Calculated properties

Compound & Method & Remark & Computed Tauc gap [eV] & Refractive index (633 nm) \\
\hline
amorphous Al39Hf34Ti27 oxide & r2SCAN with HSE06's shift & a learned potential made the glass & 4.383 & 2.046 \\